Calculated properties

According to r2SCAN+rVV10, NaAgRuBr₆ (sodium silver ruthenium bromide) (P-31c) has an abs(CQ) for Br of 288 MHz and a highest-frequency Br NQR line of 148 MHz. At the r²SCAN level, Ag₆V₂O₅(AsO₄)₂ (C2/c) shows an abs(CQ) for As of 16.9 MHz and a highest-frequency As NQR line of 9.13 MHz. At the r²SCAN level, GdAlO3 (R-3c) shows an abs(CQ) for Al of 0.996 MHz, a highest-frequency Al NQR line of 0.299 MHz, a main component Vzz of the EFG tensor at O of 2.11 ×10²¹ V/m², an asymmetry parameter η of the O EFG tensor of 0.76, an abs(CQ) for O of 1.31 MHz and a highest-frequency O NQR line of 0.360 MHz. At the r²SCAN level, NiCo₃Se₄ (nickel cobalt selenide) (P-43m) shows an abs(CQ) for Co of 65.6 MHz, a highest-frequency Co NQR line of 14.0 MHz, a main component Vzz of the EFG tensor at Se of 7.52 ×10²¹ V/m² and an asymmetry parameter η of the Se EFG tensor of 0.41. At the r2SCAN+rVV10 level, C₁₀H₁₀Cl₂N₂O₈ (P2₁/c) shows an abs(CQ) for Cl of 0.424 MHz and a highest-frequency Cl NQR line of 0.237 MHz. According to r²SCAN, lorenzenite (Na₂Ti₂Si₂O₉) has an abs(CQ) for Ti of 18.8 MHz, a highest-frequency Ti NQR line of 3.94 MHz, a main component Vzz of the EFG tensor at Si of -3.14 ×10²¹ V/m² and an asymmetry parameter η of the Si EFG tensor of 0.30. According to r²SCAN, Ag₆(BO₄)(SO₄) (I4₁/amd) has an abs(CQ) for S of 0.329 MHz and a highest-frequency S NQR line of 0.165 MHz. At the r²SCAN level, Ti₂Ni₂GaSb (titanium nickel gallium antimonide) (I-42d) shows an abs(CQ) for Ni of 11.2 MHz, a highest-frequency Ni NQR line of 6.39 MHz, a main component Vzz of the EFG tensor at Ga of -1.43 ×10²¹ V/m², an asymmetry parameter η of the Ga EFG tensor of 0.00, an abs(CQ) for Ga of 5.89 MHz and a highest-frequency Ga NQR line of 2.95 MHz.